First-principles data

| formula | space group | method | result |
|---|---|---|---|
| Hg8Sb3O4F15 | No. 1 | r²SCAN | volume of the conventional unit cell 586.2 Å³; number of atoms in the cell 30; volume per atom 19.54 Å³ |
| BaSrMo2O8 | No. 82 | HSE06 | cell volume 379.7 Å³; number of formula units Z 2 |
| CaFe2O6 | No. 162 | r²SCAN | volume of the unit cell (9 atoms) 101.8 Å³ |
| zinc-blende CdSe | F-43m | Stillinger-Weber (force field) | unit cell volume 221.4 Å³; number of atoms in the cell 8; volume per atom 27.68 Å³ |
| LaZn2In2 | No. 139 | r²SCAN | cell volume V (10 atoms) 225.4 Å³ |
| SnVO2 | No. 166 | r²SCAN | volume of the conventional unit cell (hexagonal axes) 162.4 Å³; number of atoms in the cell 12; volume per atom 13.53 Å³ |
| ordered Ba1.5Sr0.5Bi2O5 | No. 26 | MACE-MPA-0 (machine-learned potential) | unit cell volume (36 atoms) 809.5 Å³ |
| HfVSe4 | No. 7 | MACE-MPA-0 (machine-learned potential) | cell volume (Z = 2) 256.7 Å³ |